LaYPtZn [Amm2]
functional: r²SCAN
elastic stiffness constant C44: 16.1 GPa
elastic stiffness constant C55: 25.5 GPa
elastic stiffness constant C66: 32.1 GPa

SnAg2Te2S [Cmc21], interstitial palladium atom
functional: the study of a defect (r²SCAN+rVV10, against HSE06's band edges)
defect formation energy (DFE) with EF at the center of the band gap, under defect-favoring growth conditions: 1.18 eV
midgap interstitial formation energy E_form relative to the elemental phase: 0.14 eV

Hf3Cu6Ga5 [C2/m]
functional: r²SCAN+SOC
density of states within about 0.4 eV of the Fermi energy: 0.371 states/eV per atom

Al4RhRu3 [Cmmm]
functional: PET-OMat-S (machine-learned potential)
wavenumber of the lowest-lying optical phonon at the Brillouin zone centre (negative if imaginary): 131.3 cm-1

Zn2Pt3Pd4 [C2/m]
functional: r²SCAN
remark: metallic, and in good metals electrons carry most of the heat
bulk-to-shear modulus ratio: 3.49
longitudinal sound velocity: 4.37 km s⁻¹
transverse sound velocity: 1.99 km s⁻¹
average sound speed v_avg: 2.24 km s⁻¹
Debye temperature TD: 273 K
κ_min: 0.78 W m-1 K-1

NpIn2HgBr6 [R3]
functional: r²SCAN+rVV10
magnitude of the spin contribution to the neptunium magnetic moment in the presence of SOC: 2.84 Bohr magnetons

ReNa3Rb2O6 [C2/m], substitutional magnesium impurity at the sodium site, site 4h at 0 0.17 0.5
functional: r²SCAN with HSE06 band edges
remark: further charges may be stable
spectral width of the emission at room temperature (h⁺ capture, initial q = 0): 0.62 eV

ScCuSe2 [C2/m]
functional: r²SCAN
mean atoms-in-molecules (AIM) charge on Cu: 0.43 e
mean atoms-in-molecules (AIM) charge on Sc: 1.77 e
mean atoms-in-molecules (AIM) charge on Se: -1.10 e